Computed values

Task: estimate the r2SCAN+rVV10 shifted to the HSE06 gap result for Tl₂MgGeCl₆ (R3̄).
Answer: real part of the refractive index at 589 nm with the electric field perpendicular to c 2.13 and nc(589 nm) 2.10

Q: What does r2SCAN shifted to the HSE06 gap give for La₂ZnPdO₆ (R3̄)?
A: The real part of the refractive index at 589 nm with the electric field perpendicular to c is 2.65 and the nc(589 nm) is 2.56.

Q: What does r2SCAN+rVV10 shifted to the HSE06 gap give for K₄US₅ (I4)?
A: The real part of the refractive index at 589 nm with the electric field perpendicular to c is 2.36 and the nc(589 nm) is 2.28.

Task: estimate the r2SCAN+rVV10 shifted to the HSE06 gap result for Na₂LaPuSe₄ (P2/m).
Answer: refractive index at 589 nm nearly normal to the bc plane 2.26, RI at 589 nm (along b) 2.47 and n (λ = 589 nm, E at 4° to c) 2.48

Q: What does r2SCAN shifted to the HSE06 gap give for Tm₂S₃ (P2₁/m)?
A: The refractive index at 589 nm for light polarized along a is 2.64, the RI at 589 nm (along b) is 2.66 and the refractive index at 589 nm normal to the ab plane is 2.67.

Q: What does r2SCAN+rVV10 shifted to the HSE06 gap give for Cs₂AsTe₃ (P2₁/c)?
A: The refractive index at 589 nm nearly normal to the bc plane is 2.82, the n (λ = 589 nm, E at 9° to c) is 2.53 and the RI at 589 nm (along b) is 3.49.

Task: estimate the r2SCAN shifted to the HSE06 gap result for Ca2H3Cl (P-3m1).
Answer: real part of the refractive index at 589 nm with the electric field perpendicular to c 2.20 and nc(589 nm) 2.02

Q: What does r2SCAN+rVV10 shifted to the HSE06 gap give for CsK2Np3S8 (Pc)?
A: The RI at 589 nm (vibration direction 40° from a) is 2.18, the n (λ = 589 nm, E at 12° to c) is 2.53 and the RI at 589 nm (along b) is 2.58.

Q: What does r2SCAN shifted to the HSE06 gap give for Ra₃HgNb₂O₉ (P3̄m1)?
A: The real part of the refractive index at 589 nm with the electric field perpendicular to c is 2.23 and the nc(589 nm) is 2.21.

Task: estimate the r2SCAN shifted to the HSE06 gap result for NaYSiS₄ (P2₁).
Answer: refractive index at 589 nm normal to the ab plane 2.22, RI at 589 nm (along b) 2.26 and refractive index at 589 nm for light polarized along a 2.32

Task: estimate the r2SCAN+rVV10 shifted to the HSE06 gap result for Rb2AgHCl6 (P21/c).
Answer: principal refractive index at 589 nm (axis nearly normal to the ab plane) 2.98, RI at 589 nm (along b) 3.09 and RI at 589 nm (vibration direction 9° from a) 4.26

Q: What does r2SCAN+U shifted to the HSE06 gap give for CaNiPdO4 (Imma)?
A: The refractive index at 589 nm for light polarized along a is 2.34, the RI at 589 nm (along b) is 2.58 and the nc(589 nm) is 2.58.

Task: estimate the r2SCAN+rVV10 shifted to the HSE06 gap result for Sr3Ga2As4 (C2/c).
Answer: RI at 589 nm (vibration direction 45° from a) 3.55, n (λ = 589 nm, E at 44° to c) 3.73 and RI at 589 nm (along b) 3.82

Task: estimate the r2SCAN+U+rVV10 shifted to the HSE06 gap result for FeI₃Cl₄ (Imm2).
Answer: refractive index at 589 nm for light polarized along a 1.89, RI at 589 nm (along b) 2.64 and nc(589 nm) 2.47

Q: What does r2SCAN+rVV10 shifted to the HSE06 gap give for RbHIBr (Pm)?
A: The n (λ = 589 nm, E at 37° to c) is 1.64, the RI at 589 nm (along b) is 1.65 and the RI at 589 nm (vibration direction 45° from a) is 2.06.

Task: estimate the r2SCAN+rVV10 shifted to the HSE06 gap result for CsKNaAs (P3̄m1).
Answer: real part of the refractive index at 589 nm with the electric field perpendicular to c 2.91 and nc(589 nm) 2.98

Q: What does r2SCAN shifted to the HSE06 gap give for SrCdOSe (P6₃mc)?
A: The real part of the refractive index at 589 nm with the electric field perpendicular to c is 2.36 and the nc(589 nm) is 2.25.

Q: What does r2SCAN+rVV10 shifted to the HSE06 gap give for Rb₄Au₂BiP (Amm2)?
A: The refractive index at 589 nm for light polarized along a is 3.61, the RI at 589 nm (along b) is 3.11 and the nc(589 nm) is 3.72.

Q: What does r2SCAN shifted to the HSE06 gap give for Ba2Cu(OH)6 (P21/c)?
A: The RI at 589 nm (vibration direction 13° from a) is 1.69, the RI at 589 nm (along b) is 1.70 and the n (λ = 589 nm, E at 21° to c) is 1.72.

Task: estimate the r2SCAN shifted to the HSE06 gap result for La2ZnRuO6 (R-3).
Answer: real part of the refractive index at 589 nm with the electric field perpendicular to c 3.88 and nc(589 nm) 4.36

Q: What does r2SCAN+rVV10 shifted to the HSE06 gap give for Rb₃FeS₃ (P2₁/c)?
A: The RI at 589 nm (along b) is 2.06, the refractive index at 589 nm nearly normal to the bc plane is 2.08 and the n (λ = 589 nm, E at 4° to c) is 2.19.

Task: estimate the r2SCAN+rVV10 shifted to the HSE06 gap result for C₁₃H₁₀ClNO₃S (P1̄).
Answer: RI at 589 nm (vibration direction 48° from a) 1.73, n (λ = 589 nm, E at 30° to c) 1.82 and n (λ = 589 nm, E at 60° to c) 1.97

Q: What does r2SCAN+rVV10 shifted to the HSE06 gap give for NaY₂US₆ (R3)?
A: The real part of the refractive index at 589 nm with the electric field perpendicular to c is 2.42 and the nc(589 nm) is 2.41.

Task: estimate the r2SCAN+rVV10 shifted to the HSE06 gap result for P₂N₇H₁₂Cl (P1̄).
Answer: refractive index n at 39° from [010] (λ = 589 nm) 1.63, n (λ = 589 nm, E at 25° to c) 1.66 and refractive index n at 56° from [010] (λ = 589 nm) 1.70